Computed values

formula	functional	remark	result	experiment
F-43m GaSb(110) on F-43m ZnTe(110)	HSE06	-	hole barrier from GaSb into ZnTe 0.77 eV	the interface of GaSb with ZnTe: valence band offset = 0.34 eV (in size, crystalline ZnTe on GaSb(110), photoemission)
TaON(11-1) [P2<sub>1</sub>/c]/Ca<sub>2</sub>GeO<sub>4</sub>(101) [Pnma]	r2SCAN+rVV10 with HSE06 band edges	-	hole barrier from TaON into Ca<sub>2</sub>GeO<sub>4</sub> 1.68 eV; electron barrier from Ca<sub>2</sub>GeO<sub>4</sub> into TaON -0.69 eV	-
Sr<sub>3</sub>SiO(100) [Pnma]/SiO<sub>2</sub>(100) [P4<sub>1</sub>2<sub>1</sub>2]	r2SCAN+rVV10 with HSE06 band edges	-	hole barrier from Sr<sub>3</sub>SiO into SiO<sub>2</sub> 5.50 eV; electron barrier from SiO<sub>2</sub> into Sr<sub>3</sub>SiO -1.37 eV	-
Cu<sub>3</sub>VS<sub>4</sub>(110) [P-43m]/CuGaSe<sub>2</sub>(110) [I-42d]	r2SCAN+rVV10 with HSE06 band edges	-	hole barrier from Cu<sub>3</sub>VS<sub>4</sub> into CuGaSe<sub>2</sub> 0.00697 eV; electron barrier from CuGaSe<sub>2</sub> into Cu<sub>3</sub>VS<sub>4</sub> 0.645 eV	-
NaInSe<sub>2</sub>(10-14) [R-3m]/PbClF(001) [P4/nmm]	r2SCAN+rVV10 with HSE06 band edges	-	hole barrier from NaInSe<sub>2</sub> into PbClF 2.14 eV; electron barrier from PbClF into NaInSe<sub>2</sub> -0.363 eV	-
R-3c GaF3(01-12) on Pnma Sr3SiO(010), fit 3	r2SCAN+rVV10 with HSE06 band edges	-	hole barrier from GaF<sub>3</sub> into Sr<sub>3</sub>SiO -5.92 eV; electron barrier from Sr<sub>3</sub>SiO into GaF<sub>3</sub> 1.16 eV	-
CaF<sub>2</sub>(110) [Fm-3m]/CaBr<sub>2</sub>(110) [Pnnm]	r2SCAN+rVV10 with HSE06 band edges	-	hole barrier from CaF<sub>2</sub> into CaBr<sub>2</sub> -0.856 eV; electron barrier from CaBr<sub>2</sub> into CaF<sub>2</sub> 2.75 eV	-
I4/mmm Li2CN2(101) on Cmc21 Si2N2O(110)	r2SCAN+rVV10 with HSE06 band edges	-	hole barrier from Li<sub>2</sub>CN<sub>2</sub> into Si<sub>2</sub>N<sub>2</sub>O 1.39 eV; electron barrier from Si<sub>2</sub>N<sub>2</sub>O into Li<sub>2</sub>CN<sub>2</sub> -0.34 eV	-
ZnGeP<sub>2</sub>(110) [I-42d]/CuInS<sub>2</sub>(110) [I-42d]	HSE06	not checked against measurements	hole barrier from ZnGeP<sub>2</sub> into CuInS<sub>2</sub> 0.13 eV; electron barrier from CuInS<sub>2</sub> into ZnGeP<sub>2</sub> 0.80 eV	-
KI(100) [Fm-3m]/InNbO<sub>4</sub>(11-1) [P2/c], coincidence cell 2	r2SCAN+rVV10 with HSE06 band edges	-	hole barrier from KI into InNbO<sub>4</sub> 1.42 eV; electron barrier from InNbO<sub>4</sub> into KI 1.26 eV	-
CaZn<sub>2</sub>As<sub>2</sub>(10-11) [P-3m1]/AlInAs<sub>2</sub>(100) [P-4m2] [zincblende (110)]	r2SCAN+rVV10 with HSE06 band edges	-	hole barrier from CaZn<sub>2</sub>As<sub>2</sub> into AlInAs<sub>2</sub> 0.58 eV; electron barrier from AlInAs<sub>2</sub> into CaZn<sub>2</sub>As<sub>2</sub> 0.40 eV	-
AgSbF<sub>6</sub>(100) [Ia-3]/FeSi(100) [P2<sub>1</sub>3]	r2SCAN+rVV10 with HSE06 band edges	-	hole barrier from AgSbF<sub>6</sub> into FeSi -2.50 eV; electron barrier from FeSi into AgSbF<sub>6</sub> -0.62 eV	-
Mg<sub>2</sub>Sn(110) [Fm-3m]/Th<sub>3</sub>P<sub>4</sub>(110) [I-43d]	r2SCAN+rVV10 with HSE06 band edges	-	hole barrier from Mg<sub>2</sub>Sn into Th<sub>3</sub>P<sub>4</sub> 0.84 eV; electron barrier from Th<sub>3</sub>P<sub>4</sub> into Mg<sub>2</sub>Sn 0.34 eV	-
InSb(110) [F-43m]/YScO<sub>3</sub>(001) [Pnma]	r2SCAN+rVV10 with HSE06 band edges	-	hole barrier from InSb into YScO<sub>3</sub> 2.88 eV; electron barrier from YScO<sub>3</sub> into InSb -3.34 eV	-
CuAlSe<sub>2</sub>(110) [I-42d]/K<sub>2</sub>O(110) [Fm-3m]	r2SCAN+rVV10 with HSE06 band edges	-	hole barrier from CuAlSe<sub>2</sub> into K<sub>2</sub>O 0.421 eV; electron barrier from K<sub>2</sub>O into CuAlSe<sub>2</sub> -0.485 eV	-
Amm2 BaTiO3(010) on R-3m KDyS2(10-14)	r2SCAN+rVV10 with HSE06 band edges	4f levels left out	hole barrier from BaTiO<sub>3</sub> into KDyS<sub>2</sub> -2.21 eV; electron barrier from KDyS<sub>2</sub> into BaTiO<sub>3</sub> -1.85 eV	-
Fm-3m HfO2(110) on Fddd Sc2S3(001)	r2SCAN+rVV10 with HSE06 band edges	-	hole barrier from HfO<sub>2</sub> into Sc<sub>2</sub>S<sub>3</sub> -1.38 eV; electron barrier from Sc<sub>2</sub>S<sub>3</sub> into HfO<sub>2</sub> 2.12 eV	-
Ba<sub>4</sub>As<sub>2</sub>O(001) [I4/mmm]/Zr<sub>3</sub>GeO<sub>8</sub>(001) [I-42m]	r2SCAN+rVV10 with HSE06 band edges	-	hole barrier from Ba<sub>4</sub>As<sub>2</sub>O into Zr<sub>3</sub>GeO<sub>8</sub> 4.30 eV; electron barrier from Zr<sub>3</sub>GeO<sub>8</sub> into Ba<sub>4</sub>As<sub>2</sub>O -0.28 eV	-
AgGaS<sub>2</sub>(101) [I-42d]/SrS<sub>2</sub>(112) [I4/mcm]	r2SCAN+rVV10 with HSE06 band edges	-	hole barrier from AgGaS<sub>2</sub> into SrS<sub>2</sub> -0.54 eV; electron barrier from SrS<sub>2</sub> into AgGaS<sub>2</sub> -0.65 eV	-
NaBr(100) [Fm-3m]/Ge<sub>2</sub>As<sub>2</sub>Te<sub>5</sub>(0001) [P-3m1]	r2SCAN+rVV10 with HSE06 band edges	-	hole barrier from NaBr into Ge<sub>2</sub>As<sub>2</sub>Te<sub>5</sub> -2.11 eV; electron barrier from Ge<sub>2</sub>As<sub>2</sub>Te<sub>5</sub> into NaBr 2.77 eV	-
InGaAs<sub>2</sub>(100) [P-4m2] [zincblende (110)]/CuInSe<sub>2</sub>(110) [I-42d]	HSE06	not checked against measurements	hole barrier from InGaAs<sub>2</sub> into CuInSe<sub>2</sub> 0.26 eV; electron barrier from CuInSe<sub>2</sub> into InGaAs<sub>2</sub> 0.11 eV	-
Si(100) [Fd-3m]/BaZnOS(010) [Cmcm]	r2SCAN+rVV10 with HSE06 band edges	-	hole barrier from Si into BaZnOS 1.96 eV; electron barrier from BaZnOS into Si -0.304 eV	-
ZnGeAs<sub>2</sub>(100) [I-42d]/BeTe(100) [F-43m], coincidence cell 2	r2SCAN+rVV10	not checked against measurements	hole barrier from ZnGeAs<sub>2</sub> into BeTe 0.00 eV; electron barrier from BeTe into ZnGeAs<sub>2</sub> -1.43 eV	-
InSbS<sub>3</sub>(001) [Pnma]/NaHF<sub>2</sub>(11-20) [R-3m]	r2SCAN+rVV10 with HSE06 band edges	-	hole barrier from InSbS<sub>3</sub> into NaHF<sub>2</sub> 3.43 eV; electron barrier from NaHF<sub>2</sub> into InSbS<sub>3</sub> -3.83 eV	-
CaF<sub>2</sub>(111) [Fm-3m]/Ca<sub>2</sub>SnO<sub>4</sub>(010) [Pbam]	r2SCAN+rVV10 with HSE06 band edges	-	hole barrier from CaF<sub>2</sub> into Ca<sub>2</sub>SnO<sub>4</sub> -2.72 eV; electron barrier from Ca<sub>2</sub>SnO<sub>4</sub> into CaF<sub>2</sub> 2.30 eV	-
SrHfO<sub>3</sub>(001) [Pnma]/Ga<sub>2</sub>AsP(100) [P-4m2] [zincblende (110)]	r2SCAN+rVV10 with HSE06 band edges	-	hole barrier from SrHfO<sub>3</sub> into Ga<sub>2</sub>AsP -3.46 eV; electron barrier from Ga<sub>2</sub>AsP into SrHfO<sub>3</sub> 0.520 eV	-
I-43m Li3NbO4(100) on Fm-3m KF(100)	r2SCAN+rVV10 with HSE06 band edges	-	hole barrier from Li<sub>3</sub>NbO<sub>4</sub> into KF 1.89 eV; electron barrier from KF into Li<sub>3</sub>NbO<sub>4</sub> -1.03 eV	-
GeSb<sub>2</sub>Te<sub>4</sub>(0001) [R-3m]/Tl<sub>2</sub>BeF<sub>4</sub>(100) [Pnma]	r2SCAN+rVV10 with HSE06 band edges	-	hole barrier from GeSb<sub>2</sub>Te<sub>4</sub> into Tl<sub>2</sub>BeF<sub>4</sub> 2.39 eV	-
Cu<sub>3</sub>NbS<sub>4</sub>(110) [P-43m]/GdGaO<sub>3</sub>(001) [Pnma]	r2SCAN+rVV10 with HSE06 band edges	4f levels left out	hole barrier from Cu<sub>3</sub>NbS<sub>4</sub> into GdGaO<sub>3</sub> 1.94 eV; electron barrier from GdGaO<sub>3</sub> into Cu<sub>3</sub>NbS<sub>4</sub> -1.30 eV	-
P42/mnm MgF2(100) on P42/mnm ZnSb2O6(100)	r2SCAN+rVV10 with HSE06 band edges	-	hole barrier from MgF<sub>2</sub> into ZnSb<sub>2</sub>O<sub>6</sub> -2.21 eV; electron barrier from ZnSb<sub>2</sub>O<sub>6</sub> into MgF<sub>2</sub> 4.61 eV	-
GaAs(100) [F-43m]/CdSnP<sub>2</sub>(100) [I-42d], coincidence cell 3	r2SCAN+rVV10 with dielectric-dependent hybrid r2SCAN band edges	not checked against measurements	hole barrier from GaAs into CdSnP<sub>2</sub> 0.28 eV; electron barrier from CdSnP<sub>2</sub> into GaAs 0.34 eV	-
Si(110) [Fd-3m]/AlP(110) [F-43m]	r2SCAN+rVV10	-	hole barrier from Si into AlP 1.08 eV	the interface of AlP with Si: valence band offset = 1.35 eV (Si's edge is the higher)